Simulation summary

With DFT-LDA, we obtain for AlInSb2 (space group P-4m2) (biaxial ε∥ = -0.75%, (001) plane) a theoretical direct band gap of 0.369 eV. With r2SCAN+U, we obtain for UNiBa2O6 (space group Fm-3m) a mass per unit volume of 7.61 g cm⁻³. Calculations on Rh2GdS (space group Cmcm) with the learned potential PET-OMATPES yield an energy of the lowest competing structure found relative to the crystal (both relaxed with a machine-learned potential only) of -68 meV/atom. Calculations on V2Cs2HF5 (space group Ama2) (transition: Néel) with r2SCAN+U fit to orders, Monte Carlo yield a Néel point from a spin-model fit to magnetic orders of 84 K.